Simulation summary

tetragonal ordered Mg0.5Zn0.5Se (P-4m2, No. 115) (under +0.75% shear between [100] and [001]) was studied in DFT-PBEsol (remark: without LO-TO splitting), where its highest zone-center phonon equals 303 cm⁻¹. rhombohedral BiAlCdTe (R3m, No. 160) was studied in DFT-HSE06 (remark: without LO-TO splitting), where its highest zone-center phonon equals 301 cm⁻¹.